Compound & Space group & System & Theory & Remark & Result \\
\hline
LaPd5 & P6/mmm & - & r²SCAN & - & modulus of rigidity 47 GPa; Young's modulus E 126 GPa \\
trigonal In$_2$Mg$_2$Se$_5$ & P-3m1 & - & r2SCAN+rVV10 & - & energy of exfoliation 15.9 meV/Å²; per-atom exfoliation energy 25 meV/atom; single-layer ionization energy (IE) 5.51 eV; monolayer electron affinity 4.13 eV; single-layer thickness (outermost atoms, center to center) 13.28 Å \\
monoclinic OsLaO$_5$ & C2/c & - & r²SCAN & - & heat of formation -2.01 eV/atom \\
rhombohedral ScY$_3$Cs$_4$Se$_8$ & R-3m & - & r2SCAN+rVV10 & - & energy above the ground-state hull 8 meV/atom; cohesive energy E$_c$ 4.62 eV/atom; mass per unit volume 4.91 g cm⁻³ \\
tetragonal ZnNi$_9$Zr$_2$ & P4/mmm & - & r²SCAN & metallic, and in good metals electrons carry most of the heat & B/G 2.22; longitudinal elastic wave velocity (v$_l$) 5.85 km s⁻¹; v$_t$ 3.10 km s⁻¹; mean acoustic wave velocity 3.47 km s⁻¹; Debye temperature 448 K; theoretical minimum κ$_L$ 1.3 W m-1 K-1 \\
monoclinic Ga$_2$Ni$_4$Ca$_3$ & C2/m & - & r²SCAN & - & maximum ρλ over the transport axes 38.8 ×10⁻¹⁶ Ω m² \\
tetragonal Be$_4$CdTe$_5$ & I-4m2 & - & r2SCAN+rVV10 & - & computed bandgap 1.76 eV \\
orthorhombic SnAgLiBr$_4$ & Imma & - & r2SCAN+rVV10 & - & mean atoms-in-molecules (AIM) charge on Li 0.90 e; mean atoms-in-molecules (AIM) charge on Ag 0.53 e; mean atoms-in-molecules (AIM) charge on Sn 1.20 e; mean atoms-in-molecules (AIM) charge on Br -0.66 e \\
orthorhombic V$_2$Ti$_2$GaSe$_8$ & Imm2 & - & HSE & - & computed bandgap 0.93 eV \\
monoclinic HfCaSi$_2$O$_7$ & C2 & (0 0 1) slab, top layer half a layer of O, then Si, from the bulk band edges & HSE & - & surface IP 11.45 eV \\
monoclinic Ti$_2$ZrPb$_3$O$_9$ & Cm & - & r²SCAN & signs depend on the cell's orientation & linear electro-optic coefficient r$_{13}$ -27.8 pm/V; linear electro-optic coefficient r$_{62}$ 23.1 pm/V; linear electro-optic coefficient r$_{33}$ 20.2 pm/V; linear electro-optic coefficient r$_{11}$ 17.4 pm/V; linear electro-optic coefficient r$_{53}$ 17.3 pm/V; linear electro-optic coefficient r$_{42}$ 12.9 pm/V \\
HZO (HfZrO$_4$) & Pc & La–W defect pair (La$_{\mathrm{Zr}}$–W$_{\mathrm{Hf}}$), an ordered alloy & HSE & La_Zr–W_Hf(-7) may not be converged; some electrons of La_Zr–W_Hf(-7) may be the host's own; the host may rearrange around La_Zr–W_Hf(-7); some electrons of W_Hf(-6) may be the host's own; W_Hf(-6) may not be converged; the host may rearrange around W_Hf(-6) & binding energy E$_b$ for Fermi level at the conduction band minimum (energy cost of separating the pair) -0.25 eV \\